r2SCAN with HSE06 band edges run on Au2CaO4 [I41/a, tetragonal], Co substitutional on Ca (Co_Ca) finished: spectral width of the emission at T = 300 K (e⁻ capture, initial q = +1) = 0.31 eV
HSE06 hybrid DFT run on ecandrewsite (TiZnO3), Al substitutional on Zn (Al_Zn) (remark: further charges may be stable) finished: PL FWHM (300 K, hole capture, initial charge 0) = 0.65 eV
r2SCAN+rVV10 with HSE06 band edges run on CdErCsTe3 [Cmcm, orthorhombic], F substitutional on Te (F_Te), site 8f at 0 0.38 0.54 (remark: further charges may be stable) finished: PL FWHM (300 K, hole capture, initial charge -1) = 0.46 eV
r2SCAN with HSE06 band edges run on Al4SiO8 [C2/m, monoclinic], N substitutional on O (N_O), site 4i at 0.36 0 0.54 finished: spectral width of the emission at T = 300 K (e⁻ capture, initial q = 0) = 0.89 eV